{"compound": "Na2BaO4", "space_group": "C2/m", "method": "r2SCAN+rVV10", "volume of the unit cell (Z = 2) [Å³]": 202.4}
{"compound": "alpha-Bi2Se3", "method": "PBE+D3(BJ)", "volume of the unit cell (hexagonal axes, Z = 3) [Å³]": 422.9, "volume per atom [Å³]": 28.19}
{"compound": "MnNiP", "space_group": "P-62m", "method": "r²SCAN", "volume of the unit cell (Z = 3) [Å³]": 106.0}
{"compound": "In4BPAs4", "space_group": "Imm2", "method": "DFT-LDA", "volume of the unit cell [Å³]": 476.1, "number of atoms in the cell": 20, "volume per atom [Å³]": 23.81}
{"compound": "Sn3NiCa", "space_group": "I4mm", "method": "r2SCAN+SOC", "volume of the unit cell (Z = 2) [Å³]": 237.1}
{"compound": "Tl5Si2", "space_group": "P-3m1", "method": "r²SCAN", "volume of the unit cell (Z = 11) [Å³]": 2151}
{"compound": "In2Si2O7", "space_group": "C2/m", "method": "optB86b-vdW", "volume of the unit cell (22 atoms) [Å³]": 268.2}
{"compound": "AlIn4PAs4", "space_group": "Cm", "method": "r²SCAN", "volume of the unit cell [Å³]": 532.9, "number of formula units Z": 2}
{"compound": "hcp Co", "method": "SevenNet-0 (machine-learned potential)", "volume of the unit cell [Å³]": 21.56, "number of atoms in the cell": 2, "volume per atom [Å³]": 10.78}
{"compound": "Sn2HfS5Se", "space_group": "Cm", "method": "PBE+D3(BJ)", "volume of the unit cell [Å³]": 412.6, "number of atoms in the cell": 18, "volume per atom [Å³]": 22.92}
{"compound": "Zr4Si2CN", "space_group": "P-3m1", "method": "PET-OMat-S (machine-learned potential)", "volume of the unit cell [Å³]": 127.6, "number of formula units Z": 1}
{"compound": "ZnNiC2N2", "space_group": "C2/c", "method": "r²SCAN", "volume of the unit cell (24 atoms) [Å³]": 365.5}
{"compound": "CoZr4", "space_group": "Ibam", "method": "GGA-PBEsol", "volume of the unit cell [Å³]": 395.9, "number of formula units Z": 4, "volume per atom [Å³]": 19.80}
{"compound": "Bi2KCsO4", "space_group": "C2", "method": "MACE-MPA-0 (machine-learned potential)", "volume of the unit cell [Å³]": 391.7, "number of formula units Z": 2}
{"compound": "LaSbS2F2", "space_group": "Pmn21", "method": "SevenNet-l3i5+D3(BJ) (machine-learned potential)", "volume of the unit cell [Å³]": 226.7, "number of formula units Z": 2}
{"compound": "MgSb2Se2S2", "space_group": "Pnma", "method": "r²SCAN", "volume of the unit cell (28 atoms) [Å³]": 718.2, "volume per atom [Å³]": 25.65}
{"compound": "Ir8Mg", "space_group": "I4/mmm", "method": "GFN1-xTB (tight binding)", "volume of the unit cell (18 atoms) [Å³]": 279.5}
{"compound": "MgZrPdZn", "space_group": "F-43m", "method": "r²SCAN", "volume of the unit cell [Å³]": 276.5, "number of formula units Z": 4}
{"compound": "YP", "space_group": "Fm-3m", "method": "PET-MAD-S 1.6 (machine-learned potential)", "volume of the unit cell (Z = 4) [Å³]": 184.1}
{"compound": "SnTiHfSe3S3", "space_group": "Cm", "method": "rev-vdW-DF2", "volume of the unit cell (18 atoms) [Å³]": 417.5, "volume per atom [Å³]": 23.20}
{"compound": "CuFe2Hf3", "space_group": "P4/mmm", "method": "r2SCAN+rVV10", "volume of the unit cell (Z = 1) [Å³]": 93.33}
{"compound": "TiCu2Ga", "space_group": "P4/mmm", "method": "HSEsol", "remark": "doubtful: it relaxed to a cell whose proportions differ from the given one's by over 8%", "volume of the unit cell (4 atoms) [Å³]": 54.34}
{"compound": "Heusler Ru2TiSi", "method": "r²SCAN", "volume of the unit cell [Å³]": 212.4, "number of formula units Z": 4}
{"compound": "VB3", "space_group": "R-3m", "method": "rSCAN", "volume of the unit cell (hexagonal axes) [Å³]": 201.0, "number of atoms in the cell": 24}